| Crystal | Symmetry | Functional | Magnetic moment [μB per formula unit] |
|---|---|---|---|
| monoclinic Na2AgIn3 | Cm | r2SCAN+rVV10 | 0.00 |
| monoclinic Mg2TaN3 | C2/m | B3LYP | 0.00 |
| orthorhombic Y3MgSn2 | Cmcm | r2SCAN | 0.80 |
| hexagonal SrAgAl | P-6m2 | r2SCAN | 0.00 |